Computed values

O3-NaCrO2 (R-3m) by r²SCAN+U -> mean electron mass 1.80 electron masses
orthorhombic BaGa₂Sn (Pnma, orthorhombic) by r²SCAN -> absorption of a small sphere in water (400 to 700 nm) 13 μm²/μm³, absorption of a small sphere in water (700 to 1350 nm) 4.2 μm²/μm³
monoclinic Cd₇Cu₁₆S₈Se₂₄Si₉ (Cm, monoclinic), spin-restricted by r²SCANh -> calculated band gap 1.60 eV
orthorhombic Cl₆NaRb₂Ti (Immm, orthorhombic) by HSE06 -> calculated band gap 2.56 eV